Calculated properties

r2SCAN run on Zr4MoZn3 [P4/mmm] finished: density = 7.35 g/cc, decomposition energy (negative if stable) = 11 meV per atom, E_coh per atom = 4.36 eV per atom, density of states at the Fermi level = 0.61 per eV per atom
r2SCAN run on LiTe2F9 [P-1] finished: E above hull = 10 meV per atom, E_coh per atom = 3.56 eV per atom, density = 4.35 g/cc, formation energy per atom including spin-orbit coupling = -2.380 eV per atom
r²SCAN+rVV10 run on Na₃Sb(101̄1) (P6₃/mmc)/CuInSe₂(101) (I4̄2d) finished: work of separation W_sep = 0.857 J m⁻², shortest interatomic distance across the interface = 2.64 Å, interfacial dipole energy = -2.52 eV
r2SCAN run on Gd2Re3B6 [C2/c], (001) surface, ending in Re over Gd finished: workfunction = 3.7 eV